Simulation summary

orthorhombic Cs2GeI2Cl2 in Fmm2 by r2SCAN+rVV10 -> volumetric mass density 3.99 g cm⁻³, decomposition energy ΔE_d (compound minus competing phases) -14 meV per atom, cohesive energy 3.10 eV/atom
orthorhombic Rb4PbO3 in Pbca by r2SCAN+rVV10 -> volumetric mass density 5.12 g cm⁻³, decomposition energy ΔE_d (compound minus competing phases) -22 meV per atom, cohesive energy 3.23 eV/atom
monoclinic RbCoCl4 in C2/c by r2SCAN+U+rVV10 -> volumetric mass density 3.23 g cm⁻³
hexagonal KNbSe2 in P6_3/mmc by PBE -> volumetric mass density 5.17 g cm⁻³, decomposition energy ΔE_d (compound minus competing phases) 29 meV per atom, cohesive energy 4.28 eV/atom
orthorhombic Cs5Ru2O9 in C222_1 by r2SCAN -> volumetric mass density 4.20 g cm⁻³, decomposition energy ΔE_d (compound minus competing phases) 70 meV per atom, cohesive energy 3.98 eV/atom
YAB (YAl3(BO3)4) by r2SCAN -> volumetric mass density 3.74 g cm⁻³, decomposition energy ΔE_d (compound minus competing phases) -19 meV per atom, cohesive energy 6.77 eV/atom [lab value: density 3.7 g/cm³]
rhombohedral CrMoCl6 in R3 by r2SCAN+U -> volumetric mass density 3.22 g cm⁻³, decomposition energy ΔE_d (compound minus competing phases) 64 meV per atom
tetragonal TaOsPt4Si in P4/mmm by r2SCAN -> volumetric mass density 18.24 g cm⁻³, decomposition energy ΔE_d (compound minus competing phases) 39 meV per atom, cohesive energy 6.85 eV/atom, electronic DOS g(E_F) 0.59 per eV per atom